First-principles data

r2SCAN+rVV10 gives triclinic Tl2GeSe3 [P-1] a ∂E_g/∂p of -118 meV/GPa, a calculated band gap volume deformation potential of 2.51 eV, a calculated logarithmic volume derivative of the minimum direct bandgap of 3.11 eV and a bulk modulus B of 21.2 GPa.
PBE0 predicts that orthorhombic Al2HfO5 (aluminum hafnium oxide) [Cmcm] has a V/N of 11 Å³/atom.